- AlIrSe₃ (space group R-3, No. 148): r2SCAN+rVV10 compression modulus 109 GPa
- Cu3Mg (space group Pm-3m), on the lattice of Cu3Ag: r²SCAN compression modulus 110 GPa
- (NH₄)₂NaGaF₆ (space group Fm-3m, No. 225): r²SCAN compression modulus 45 GPa
- brownmillerite Sr₂In₂O₅ (space group Ima2, No. 46): r²SCAN compression modulus 110 GPa
- WMo3 (space group R-3m): r²SCAN compression modulus 285 GPa
- RuGe₂ (space group P4/mmm, No. 123): r²SCAN compression modulus 146 GPa
- InZr₄S₈ (space group F-43m, No. 216): r²SCAN compression modulus 50 GPa
- ordered LiZn₀.₅Cd₀.₅InSe₃ (space group P1, No. 1): PET-OMAD-S (machine-learned potential) compression modulus 38 GPa
- MgRhGe (space group I4/mmm): r²SCAN compression modulus 104 GPa
- AgRhSnS₄ (space group Imma, No. 74): r²SCAN compression modulus 87 GPa
- CuAu₃In₈ (space group Pm-3m, No. 221): r²SCAN compression modulus 72 GPa
- Mn₅W(PO₄)₆ (space group P1, No. 1): r2SCAN+U compression modulus 98 GPa
- Na3ZnF6 (space group C2/m): PBEsol compression modulus 47 GPa
- NaCo3O6 (space group C2/m): r²SCAN compression modulus 79 GPa
- ordered Cd₀.₅Zn₀.₅Te (space group Cm, No. 8): r2SCAN+rVV10 compression modulus 46 GPa
- SrZn₂MnF₈ (space group I-4, No. 82): r2SCAN+U compression modulus 79 GPa